Computed values

Q: What does r²SCAN give for HoAuAl (Pnma)?
A: The resistivity at 300 K is 41 μΩ cm.

Task: estimate the PBEsol result for Zr₃AgZn₂ (P4/mmm).
Answer: bulk modulus 113 GPa